Simulation summary

Calculations on tetragonal Hf4TaW3Si4 [I-42m] with PBEsol yield a cell volume V (24 atoms) of 402.0 Å³ and a volume per atom of 16.75 Å³. Calculations on La2Li3AlSn4 [P-4m2] with PET-OMAD-S (machine-learned potential) yield a unit-cell volume (10 atoms) of 225.5 Å³. With r2SCAN, we obtain for monoclinic Zr2PdZn2 [C2/m] a cell volume (20 atoms) of 354.4 Å³. Calculations on BaAl2S4 [Fddd] with r2SCAN yield a unit-cell volume (Z = 32) of 5719 Å³. Calculations on tetragonal La2ZnGa3Al4 [P-4m2] with r2SCAN yield a cell volume (10 atoms) of 203.2 Å³ and a volume per atom of 20.32 Å³. Calculations on Y4Au2InGa [C2/m] with PBEsol yield a unit-cell volume of 372.0 Å³ and a number of formula units Z of 2. With PET-OMAD-S (machine-learned potential), we obtain for monoclinic Ba2SrMg2P4 [C2/m] a unit cell volume (Z = 2) of 461.4 Å³. Calculations on monoclinic Cs24Pr7ScO24 [Cm] with r²SCAN0 yield a volume of the conventional unit cell (Z = 2) of 3121 Å³ and a volume per atom of 27.87 Å³.